Rh5SnP [P4/mmm] / r2SCAN / ρλ figure of merit along the worst transport axis 11.6 ×10⁻¹⁶ Ω m²
Ti4Ta2Al3N3 [C2/c] / r2SCAN / ρλ figure of merit along the worst transport axis 78.8 ×10⁻¹⁶ Ω m²